Simulation summary

Within HSE, Cr replacing In (Cr$_{In}$) in corundum-type indium(III) oxide is found to have a (+3/+2) level relative to the valence band maximum of 0.34 eV, a (+3/+2) level's depth below the conduction band minimum of 2.39 eV, a (+2/+1) level relative to the valence band maximum of 0.77 eV, a (+2/+1) level's depth below the conduction band minimum of 1.97 eV, a (+1/0) level relative to the valence band maximum of 1.43 eV and a donor ionization energy (+1/0) of 1.31 eV.
Ni on Zr's site in perovskite CaZrS3 [Pnma] was studied in r2SCAN with HSE06 band edges (remark: further charges may be stable), where its acceptor ionization energy (0/-1) equals 0.45 eV, its (0/-1) level's depth below the conduction band minimum equals 1.58 eV, its (-1/-2) level relative to the valence band maximum equals 0.56 eV and its (-1/-2) level's depth below the conduction band minimum equals 1.47 eV.
F on Te's site in Ga2TeSe2 [I41md] was studied in DD-RSH-CAM, where its (+1/0) level relative to the valence band maximum equals 1.50 eV, its donor ionization energy (+1/0) equals 1.45 eV, its acceptor ionization energy (0/-1) equals 1.63 eV and its (0/-1) level's depth below the conduction band minimum equals 1.32 eV.
Ta replacing Ti (Ta$_{Ti}$) in zinc hexafluorotitanate (ZnTiF$_{6}$) [R$\bar{3}$] was studied in HSE (remark: further charges may be stable), where its (+1/0) level relative to the valence band maximum equals 5.67 eV and its donor ionization energy (+1/0) equals 0.87 eV.
Within DD-RSH-CAM, a vacant N site (Va$_{N}$) in Mg$_{2}$PN$_{3}$ [Cmc2$_{1}$] (Wyckoff site 8b, x = 0.14, y = 0.2, z = 0.55) (remark: further charges may be stable) is found to have a (+3/+2) level relative to the valence band maximum of 0.58 eV, a (+3/+2) level's depth below the conduction band minimum of 5.44 eV, a (+2/+1) level relative to the valence band maximum of 0.86 eV, a (+2/+1) level's depth below the conduction band minimum of 5.15 eV, a (+1/0) level relative to the valence band maximum of 3.95 eV and a donor ionization energy (+1/0) of 2.07 eV.
Within r²SCAN, antisite Si on the Hf site (Si$_{Hf}$) in amorphous O-Hf-Si (16.7 at.% Hf and 16.7 at.% Si, balance O) (arithmetic mean over sites) (remark: the same calculation in HSE06 failed its lab check; a learned potential made the glass) is found to have a (+1/0) level relative to the valence band maximum of 0.06 eV, an acceptor ionization energy (0/-1) of 4.65 eV, a (-1/-2) level relative to the valence band maximum of 4.07 eV and a (0/-2) level relative to the valence band maximum of 4.36 eV.
The Ta interstitial (Ta$_{i}$) in monoclinic hafnia [P2$_{1}$/c] was studied in r2SCAN with HSE06 band edges, where its (+2/+1) level relative to the valence band maximum equals 4.10 eV, its (+2/+1) level's depth below the conduction band minimum equals 1.59 eV, its (+1/0) level relative to the valence band maximum equals 4.39 eV, its donor ionization energy (+1/0) equals 1.30 eV, its acceptor ionization energy (0/-1) equals 4.89 eV and its (0/-1) level's depth below the conduction band minimum equals 0.79 eV.
Within HSE, the H interstitial (H$_{i}$) in cadmium beryllium telluride Cd$_{3}$BeTe$_{4}$ [P$\bar{4}$3m] is found to have a (+1/-1) level relative to the valence band maximum of 1.01 eV and a (+1/-1) level's depth below the conduction band minimum of 1.08 eV.
Be on Al's site in AlF3 [Cmcm] (site 4a at 0 0 0) was studied in r2SCAN with HSE06 band edges (remark: further charges may be stable), where its acceptor ionization energy (0/-1) equals 3.81 eV and its (0/-1) level's depth below the conduction band minimum equals 6.45 eV.
A vacant Zn site (Va$_{Zn}$) in lanthanum zinc arsenide LaZn$_{3}$As$_{3}$ [Pnma] (multiplicity 4, Wyckoff letter c, fractional position 0.43, 0.25, 0.96) was studied in r2SCAN with HSE06 band edges, where its acceptor ionization energy (0/-1) equals 0.01 eV, its (0/-1) level's depth below the conduction band minimum equals 0.44 eV, its (-1/-2) level relative to the valence band maximum equals 0.03 eV and its (-1/-2) level's depth below the conduction band minimum equals 0.42 eV.
K on Ba's site in Ba2Si5N8 [Pmn21] (site 2a at 0 0.14 0.37) was studied in r2SCAN with HSE06 band edges (remark: further charges may be stable), where its acceptor ionization energy (0/-1) equals 0.88 eV and its (0/-1) level's depth below the conduction band minimum equals 3.25 eV.
Within HSE, the vacancy-N pair (Va$_{O}$–N$_{O}$) in IGZO (InGaZnO$_{4}$) [P2/m] (modeled as an ordered alloy) (remark: N_O–v_O(+6) may not be converged; the host may rearrange around N_O–v_O(+4); N_O–v_O(+4) may not be converged) is found to have a (+6/+4) level relative to the valence band maximum of 0.55 eV and a (+6/+4) level's depth below the conduction band minimum of 2.43 eV.
Within HSE, N replacing O (N$_{O}$) in thallium(I) formate (TlHCO$_{2}$) [Pnna] is found to have a (+1/0) level relative to the valence band maximum of 1.15 eV, a donor ionization energy (+1/0) of 3.26 eV, an acceptor ionization energy (0/-1) of 1.89 eV and a (0/-1) level's depth below the conduction band minimum of 2.52 eV.
Within HSE, F on S's site in AgGaGeS4 [I-4] is found to have a (+1/-1) level relative to the valence band maximum of 1.64 eV and a (+1/-1) level's depth below the conduction band minimum of 1.43 eV.
Br replacing Se (Br$_{Se}$) in aluminium selenide (Al$_{2}$Se$_{3}$) [Cc] (site 4a: 0.14 0.42 0.36) was studied in r2SCAN+rVV10 with HSE06 band edges, where its (+1/-1) level relative to the valence band maximum equals 2.28 eV and its (+1/-1) level's depth below the conduction band minimum equals 0.69 eV.
I replacing Se (I$_{Se}$) in ternary skutterudite Rh$_{2}$Ge$_{3}$Se$_{3}$ (on the 18f position with (x, y, z) = (0.02, 0.19, 0.33)) was studied in r2SCAN with HSE06 band edges, where its (+1/0) level relative to the valence band maximum equals 0.93 eV and its donor ionization energy (+1/0) equals 0.04 eV.